DFT results

We ran r2SCAN with the gap of HSE06, with independent particles on HgIn2S4 (space group Fd-3m) and found that its film k at 532 nm is 0.26 and its film refractive index at 532 nm is 2.98.